Computed values

crystal  space group  case  theory  Λ_median of heat-carrying phonons [nm]  median speed of heat-carrying phonons [km s⁻¹]  median relaxation time of heat-carrying phonons [ps]
Ca2HfTiO6  P21/c  at 300 K  r2SCAN  25  3.3  6.1